DFT results

formula; symmetry; theory; result
ScAlO3 (scandium aluminate); R3c; MACE-MPA-0 (machine-learned potential); unit cell volume (hexagonal axes, 30 atoms) 300.6 Å³
MnFeNi2; Pmmm; DFT-PBE; "unit cell volume 47.40 Å³; number of atoms in the cell 4"
Ta2AgCu3; P3m1; SevenNet-0 (machine-learned potential); "unit cell volume 92.86 Å³; number of atoms in the cell 6"
NiH2 (nickel dihydride); I41/amd; DFT (r2SCAN); unit cell volume (Z = 4) 82.32 Å³
Sc3MnIn2; P4/mmm; MACE-MPA-0 (machine-learned potential); "unit cell volume 125.8 Å³; number of formula units Z 1"
CuAlSTe; Cc; GAM; unit cell volume (16 atoms) 385.7 Å³
Hf2PtSe6; R-3; HSE06+D3(BJ); unit cell volume (hexagonal axes, Z = 3) 611.6 Å³
ScPtSn; F-43m; BEEF-vdW; "unit cell volume 268.5 Å³; number of formula units Z 4; volume per atom 22.38 Å³"
CaHg(CO3)2; R-3; DFT (r2SCAN); unit cell volume (hexagonal axes, Z = 3) 368.1 Å³
Lu2TaN3O; Immm; BEEF-vdW; "unit cell volume 189.9 Å³; number of formula units Z 2; volume per atom 13.56 Å³"
Y3Sc3IrSi2; P-62m; DFT (r2SCAN); "unit cell volume (Z = 1) 203.4 Å³; volume per atom 22.60 Å³"
Ba2MoO4; Pnma; DFT (r2SCAN); "unit cell volume 510.2 Å³; number of atoms in the cell 28"
GaAl3Sb4; P-43m; r2SCAN+rVV10; "unit cell volume 232.2 Å³; number of atoms in the cell 8; volume per atom 29.02 Å³"
Mo3N4; P21/c; DFT (r2SCAN); "unit cell volume 303.0 Å³; number of formula units Z 4; volume per atom 10.82 Å³"
Y3GeSi5; P-62m; DFT (r2SCAN); "unit cell volume 175.5 Å³; number of formula units Z 1"
CaSiN2; Pbca; DFT-PBEsol; unit cell volume (64 atoms) 767.4 Å³
CrB-type tantalum monoboride; -; DFT (r2SCAN); "unit cell volume (8 atoms) 89.84 Å³; volume per atom 11.23 Å³"
ScPt2Sn; Cmcm; hybrid DFT (HSE06); "unit cell volume 295.6 Å³; number of atoms in the cell 16"
SiSe (silicon monoselenide); F-43m; r2SCAN+rVV10; "unit cell volume 223.8 Å³; number of atoms in the cell 8"
Ca2HfOS3; Immm; hybrid DFT (HSE06); unit cell volume (Z = 2) 294.4 Å³
Nb2C (diniobium carbide); P-3m1; optB88-vdW; unit cell volume (Z = 1) 42.48 Å³
SnBr2 (tin(II) bromide); C2/m; DFT (LDA); "unit cell volume 526.3 Å³; number of atoms in the cell 18"
Mg5Rh4Hg2; R-3m; DFT (r2SCAN); unit cell volume (hexagonal axes, 66 atoms) 1053 Å³
MnFeCo; P3m1; SevenNet-0 (machine-learned potential); unit cell volume (3 atoms) 32.43 Å³